Compound  Space group  Theory  Share of polar phonons in the pure crystal's scattering of holes at 300 K [%]  Ratio of the best axis's peak power factor with holes at 300 K by AMSET to the worst axis's at that doping  Peak power factor with holes at 300 K by AMSET along the best axis [μW/(cm K²)]  Conductivity with 10¹⁹ holes per cm³ at 300 K by AMSET [S/cm]  Mobility with 10¹⁹ holes per cm³ at 300 K by AMSET [cm²/(V s)]
Ni₃Nb₂Se₈  Pbam  AMSET without the carriers' screening of phonons (r²SCAN's bands fitted to HSE06's, with spin-orbit coupling)  85  1.8  41.3  102  64